Calculated properties

r²SCAN+U run on orthorhombic VNa2IO7 (No. 53) finished: volume of the unit cell (44 atoms) = 667.5 Å³
r²SCAN run on chalcopyrite MgGeP2 finished: volume of the unit cell (Z = 4) = 351.8 Å³
r²SCANh run on trigonal Nb6ScLaO12 (No. 162) finished: volume of the unit cell = 253.2 Å³, number of formula units Z = 1
LDA run on cubic HgCdTm4S8 (No. 216) finished: volume of the unit cell (56 atoms) = 1307 Å³, volume per atom = 23.34 Å³
GGA-PBEsol run on tetragonal TiHfO4 (No. 141) finished: volume of the unit cell (24 atoms) = 287.3 Å³, volume per atom = 11.97 Å³
r²SCAN run on Y6NiRu5 (Immm) finished: volume of the unit cell = 467.0 Å³, number of formula units Z = 2
r²SCAN+rVV10 run on tetragonal ReCsF4 (No. 140) finished: volume of the unit cell = 475.2 Å³, number of atoms in the cell = 24
GGA-PBEsol run on orthorhombic PdPtFeMn (No. 65) finished: volume of the unit cell = 220.4 Å³, number of atoms in the cell = 16
GAM run on LaPdMnGe2 (I-4m2) finished: volume of the unit cell = 201.3 Å³, number of formula units Z = 2
GGA-PBE run on orthorhombic Fe2Os4Nb9 (No. 35) finished: volume of the unit cell (60 atoms) = 978.0 Å³
HISS+SOC run on monoclinic Cd2Ca2Sr2As2SbP (No. 8) finished: volume of the unit cell = 554.0 Å³, number of formula units Z = 2, volume per atom = 27.70 Å³
PBE+SOC run on orthorhombic CdCsI2Br (No. 47) finished: volume of the unit cell = 202.9 Å³, number of formula units Z = 1